## B1 titanium(IV) carbide
PBE0 results
cell volume V: 79.68 Å³
number of atoms in the cell: 8

## monoclinic BaYHfN₃ (space group C2/c)
HSEsol results
cell volume V (24 atoms): 399.6 Å³
volume per atom: 16.65 Å³

## tetragonal ZrNbTa₂Si₂ (space group P4mm)
r²SCAN results
cell volume V (Z = 1): 104.3 Å³

## tetragonal IrCu (space group P4/nmm)
r²SCAN results
cell volume V: 51.84 Å³
number of atoms in the cell: 4